DFT-HSE06 predicts that N in place of Ge or Si at the interface of Si on Si0.75Ge0.25(001) (1.66×10¹⁴ per cm²) (remark: another sort of site lies lower; the alloy is an ordered stand-in; a nearly equal site gives another shift) has an energy for Ge-site substitution in the Si0.75Ge0.25 interior with respect to the main interfacial site of 0.02 eV, an energy difference (Si site in the 3rd atomic plane of Si0.75Ge0.25 minus main interface site) of 0.03 eV, a ΔE (substituting for Si in Si0.75Ge0.25 atomic layer 2, relative to the main interface site) of 0.00 eV, an interfacial interstitial energy relative to the main interface site of -0.46 eV and an energy difference ΔE for Si-site substitution in bulk-like Si, measured from the main interface site of 0.12 eV. DFT-r2SCAN gives Ga substituting for Al or In at the In0.5Al0.5As/InP(001) interface (1.43×10¹⁴/cm²) an energy for In-site substitution in the In0.5Al0.5As interior with respect to the main interfacial site of 0.07 eV. DFT-HSE06 predicts that interfacial germanium impurity on silicon lattice sites, CoSi2(110) on Si(110) (1.59×10¹⁴/cm²) (remark: the contact is strongly strained; an idealized interface; the same calculation in r2SCAN failed its lab check) has an energy difference ΔE for Si-site substitution in bulk-like Si, measured from the main interface site of 0.01 eV, a solute energy relative to the main interface site (Si site, third atomic layer on the Si side) of 0.00 eV, an energy at the substitutional site in the second Si atomic layer relative to the main interface site of 0.00 eV and an energy for Si-site substitution in the CoSi2 interior with respect to the main interfacial site of 0.61 eV.